1. Al2Ag2SeS3 (space group C2, #5), substitutional F on the Se site (FSe): r2SCAN with HSE06 band edges spectral width of the emission at T = 300 K (h⁺ capture, initial q = -1) 0.44 eV
2. Co2ThSiC (space group Cmcm, #63): r2SCAN magnetization M 0.00 Bohr magnetons per atom
3. non-crystalline HfSrON (25.1 at.% Hf, 15.4 at.% Sr, 47.6 at.% O and 11.9 at.% N): r2SCAN+rVV10 (remark: a learned potential made the glass; this method failed its lab check; its conductivities tend to be low) 100 K thermal conductivity by the Allen-Feldman (AF) method 0.382 W/(m·K), 150 K thermal conductivity by the Allen-Feldman (AF) method 0.493 W/(m·K), 200 K thermal conductivity by the Allen-Feldman (AF) method 0.572 W/(m·K), 250 K thermal conductivity by the Allen-Feldman (AF) method 0.628 W/(m·K), 400 K thermal conductivity by the Allen-Feldman (AF) method 0.715 W/(m·K), 500 K thermal conductivity by the Allen-Feldman (AF) method 0.741 W/(m·K)
4. γ-LiBO2, substitutional Mn on the Li site (MnLi): r2SCAN with HSE06 band edges (remark: further charges may be stable) number of unpaired spins in charge state +3 3, number of unpaired spins in charge state +2 4, number of unpaired spins in charge state +1 5, number of unpaired spins in charge state 0 4, number of unpaired spins in charge state -2 4, number of unpaired spins in charge state -3 3